r2SCAN gives orthorhombic Ti-W compound TiW (Cmmm, #65) an energy above hull of 77 meV/atom, a cohesive energy of 6.30 eV/atom, a states at Fermi level of 1.13 per eV per atom, an unenhanced Sommerfeld coefficient of 5.32 mJ/(mol K²), a density of 11.91 g/cm³ and a formation energy with spin-orbit coupling of 0.034 eV/atom.
r2SCAN predicts that monoclinic Pd₃PtGe₄ (palladium platinum germanide) (Pm, #6) has an energy above hull of 0.0 meV/atom, a cohesive energy of 4.63 eV/atom, a states at Fermi level of 0.26 per eV per atom, an unenhanced Sommerfeld coefficient of 4.96 mJ/(mol K²), a density of 10.3 g/cm³ and a formation energy with spin-orbit coupling of -0.431 eV/atom.
r2SCAN gives orthorhombic Sm₃SbO₇ (Cmcm, #63) a vibrational entropy (50 K) of 21 J/(mol K), a vibrational entropy (100 K) of 67 J/(mol K), a vibrational entropy (200 K) of 162 J/(mol K), a vibrational entropy (298 K) of 241 J/(mol K), a vibrational entropy (600 K) of 409 J/(mol K) and a vibrational entropy (1000 K) of 543 J/(mol K).
r²SCAN+U predicts that monoclinic Co₂P₂O₇ (cobalt(II) pyrophosphate) (P2₁/c, #14) has an isochoric heat capacity (50 K) of 28 J/(mol K), an isochoric heat capacity (100 K) of 75 J/(mol K), an isochoric heat capacity (200 K) of 141 J/(mol K), an isochoric heat capacity (298 K) of 182 J/(mol K), an isochoric heat capacity (600 K) of 238 J/(mol K) and an isochoric heat capacity (1000 K) of 258 J/(mol K).
r2SCAN gives hexagonal Li₂BaSiO₄ (lithium barium orthosilicate) (P6₃cm, #185) an isochoric heat capacity (50 K) of 24.8 J/(mol K), an isochoric heat capacity (100 K) of 56.8 J/(mol K), an isochoric heat capacity (200 K) of 108.8 J/(mol K), an isochoric heat capacity (298 K) of 140.8 J/(mol K), an isochoric heat capacity (600 K) of 179.2 J/(mol K) and an isochoric heat capacity (1000 K) of 191.2 J/(mol K).
PBEsol+DMFT predicts that TaMoW6 (Cmmm) has an electronic heat capacity coefficient γ of 8.896 mJ/(mol K²).
PBEsol+DMFT gives orthorhombic Ta-Pd compound Ta₄Pd(001) (Fmmm, #69) (11.1 Å film) an electronic heat capacity coefficient γ of 11.280 mJ/(mol K²).
r2SCAN gives Zr2Ni3CuAl2 (P3m1) an energy above hull of 0.0 meV/atom, a cohesive energy of 5.14 eV/atom, a states at Fermi level of 0.36 per eV per atom, an unenhanced Sommerfeld coefficient of 6.88 mJ/(mol K²) and a density of 6.73 g/cm³.
r2SCAN predicts that VW (Pm-3m) has an energy above hull of 3 meV/atom, a cohesive energy of 6.40 eV/atom, a states at Fermi level of 0.86 per eV per atom, an unenhanced Sommerfeld coefficient of 4.04 mJ/(mol K²), a density of 13.53 g/cm³ and a formation energy with spin-orbit coupling of -0.071 eV/atom.
r2SCAN predicts that orthorhombic TaNbPd₂B₂ (tantalum niobium palladium boride) (Amm2, #38) has an energy above hull of 10 meV/atom, a cohesive energy of 6.49 eV/atom, a states at Fermi level of 0.40 per eV per atom, an unenhanced Sommerfeld coefficient of 5.64 mJ/(mol K²), a density of 11.32 g/cm³ and a formation energy with spin-orbit coupling of -0.659 eV/atom.
r2SCAN gives tetragonal Ba-Sr-In compound BaSr₄In (P4/mmm, #123) an energy above hull of 38 meV/atom, a cohesive energy of 2.13 eV/atom, a states at Fermi level of 0.41 per eV per atom, an unenhanced Sommerfeld coefficient of 5.76 mJ/(mol K²) and a density of 3.33 g/cm³.
r2SCAN predicts that B2 AuZn (Pm-3m) has an energy above hull of 10 meV/atom, a cohesive energy of 2.67 eV/atom, a states at Fermi level of 0.23 per eV per atom, an unenhanced Sommerfeld coefficient of 1.08 mJ/(mol K²), a density of 13.96 g/cm³ and a formation energy with spin-orbit coupling of -0.229 eV/atom. Measurements on it find a formation enthalpy of -46.1 kJ/mol (298 K).